First-principles data

LaInAl<sub>2</sub>O<sub>6</sub> in R32 by PBEsol -> unit cell volume (hexagonal axes) 313.4 Å³, number of atoms in the cell 30
In<sub>2</sub>TeSe in Cm by PBE+D3(BJ) -> unit-cell volume 256.9 Å³, number of atoms in the cell 8, volume per atom 32.11 Å³
Ba3SrTe2Br4 in Pm by HSE06+D3(BJ) -> volume of the conventional unit cell 385.7 Å³, number of formula units Z 1
Nb7C6 in R-3 by PBEsol -> unit-cell volume (hexagonal axes) 461.8 Å³, number of formula units Z 3
Au3Ni4In2 in C2/m by r2SCAN -> unit cell volume 266.7 Å³, number of atoms in the cell 18
Ir<sub>2</sub>PtCu<sub>2</sub>Al<sub>3</sub> in Cmm2 by r2SCAN -> cell volume 216.7 Å³, number of atoms in the cell 16
CsNiIrBr<sub>6</sub> in P312 by r2SCAN+U+rVV10 -> cell volume (Z = 1) 298.6 Å³
PbBr<sub>4</sub> in P-43m by rev-vdW-DF2 -> unit cell volume 180.1 Å³, number of atoms in the cell 5, volume per atom 36.03 Å³
YGa<sub>2</sub> in P6/mmm by revTPSS -> unit cell volume 60.78 Å³, number of formula units Z 1
BaAg<sub>2</sub>O<sub>2</sub> in I4<sub>1</sub>/amd by r2SCANh -> unit-cell volume (20 atoms) 369.6 Å³
Fe<sub>2</sub>MnNi<sub>2</sub> in R-3m by MACE-MPA-0 (machine-learned potential) -> unit-cell volume (hexagonal axes, 15 atoms) 169.2 Å³
AuVF<sub>7</sub> in Cm by r2SCAN+U -> volume of the unit cell 273.8 Å³, number of formula units Z 2
Al3B3N5P in P-6m2 by rev-vdW-DF2 -> volume of the unit cell (Z = 1) 160.6 Å³, volume per atom 13.39 Å³
KAg<sub>2</sub>P in P4/nmm by r2SCAN+rVV10 -> unit cell volume (Z = 2) 201.4 Å³
Sc<sub>3</sub>Ru<sub>2</sub>Pt in Cmmm by PBEsol -> unit cell volume 194.6 Å³, number of atoms in the cell 12
TiSnSi8C10 in R3m by PET-OMat-S+D3(BJ) (machine-learned potential) -> volume of the unit cell (hexagonal axes) 664.1 Å³, number of atoms in the cell 60
CaI<sub>2</sub> in P-3m1 by MS2 -> unit cell volume (Z = 1) 130.5 Å³
Na<sub>3</sub>S<sub>2</sub>O in P3 by PBEsol -> unit cell volume (12 atoms) 228.6 Å³
SrAg3F6 in P21/c by r2SCAN -> unit cell volume 318.0 Å³, number of atoms in the cell 20
YAuGe in P6<sub>3</sub>mc by BLYP -> cell volume (Z = 2) 135.3 Å³
TiPb<sub>2</sub>NbO<sub>6</sub> in Pmm2 by PBEsol -> volume of the conventional unit cell (10 atoms) 126.7 Å³
YCuSi in P-6m2 by r2SCAN (remark: doubtful: it relaxed to a cell whose proportions differ from the given one's by over 8%) -> cell volume 56.47 Å³, number of formula units Z 1, volume per atom 18.82 Å³
Hf<sub>2</sub>MoN<sub>3</sub> in Immm by PBE -> unit-cell volume 135.3 Å³, number of atoms in the cell 12, volume per atom 11.28 Å³
TaGeW2Si2 in Amm2 by HSE06 -> volume of the unit cell 179.7 Å³, number of formula units Z 2, volume per atom 14.97 Å³
monoclinic Sc6IrRuPt4 intermetallic in C2/m by HSE06 -> cell volume V 412.4 Å³, number of formula units Z 2
SrCuGe<sub>2</sub> in R-3m by BEEF-vdW -> volume of the conventional unit cell (hexagonal axes, 12 atoms) 265.5 Å³
TaCrMo<sub>4</sub> in P2/m by PET-OMat-S (machine-learned potential) -> unit-cell volume 93.04 Å³, number of atoms in the cell 6
CsTaN2 in I-42d by HSE06+D3 -> unit cell volume (Z = 4) 325.9 Å³
Ti2TaNi2Al5 in P4/mbm by r2SCAN -> unit cell volume (Z = 2) 293.2 Å³, volume per atom 14.66 Å³
LaPb<sub>3</sub> in Pm-3m by LDA -> conventional cell volume 112.5 Å³, number of formula units Z 1
NbRhAl<sub>2</sub> in P4/mmm by r2SCAN -> cell volume V 59.64 Å³, number of formula units Z 1
Cu<sub>2</sub>ZnSnS<sub>4</sub> in I-4 by rev-vdW-DF2 -> unit-cell volume (16 atoms) 321.4 Å³, volume per atom 20.09 Å³